{"formula": "Ru3CuAl8", "sg": "Immm", "case": "(010) surface, 8.3 Å film", "xc": "HISS", "theoretical band gap [eV]": 0.00}
{"formula": "Sc8AgGa2", "sg": "C2/m, no. 12", "xc": "HSE06", "theoretical band gap [eV]": 0.00}
{"formula": "Mg2NiIrO6", "sg": "P21/c", "xc": "HSE06", "theoretical band gap [eV]": 0.77}
{"formula": "SnPbAs2", "sg": "R3m, no. 160", "case": "using the SnSbAs2 cell parameters", "xc": "BEEF-vdW", "theoretical band gap [eV]": 0.00}
{"formula": "Rb2CdZn2Se4", "sg": "C2/m, no. 12", "xc": "HSE06", "theoretical band gap [eV]": 2.34}
{"formula": "K4YU3S8", "sg": "R-3m", "xc": "HSE06", "theoretical band gap [eV]": 0.31}
{"formula": "NpB2Si", "sg": "R-3m, no. 166", "xc": "PBEsol", "theoretical band gap [eV]": 0.00}
{"formula": "Cs3Tl(SO4)2", "sg": "P-3m1, no. 164", "xc": "HSE06", "theoretical band gap [eV]": 5.76}
{"formula": "KRbSr2Bi2", "sg": "P4mm, no. 99", "xc": "PBEsol", "theoretical band gap [eV]": 0.65}
{"formula": "Ge3C", "sg": "P3m1", "xc": "HSE06", "theoretical band gap [eV]": 0.00}
{"formula": "C8H8Cl3N3O4S2", "sg": "P-1, no. 2", "xc": "HSE06", "theoretical band gap [eV]": 4.31}
{"formula": "Sr2Sc2Ge2O", "sg": "I4/mmm", "xc": "HSE06", "theoretical band gap [eV]": 0.00}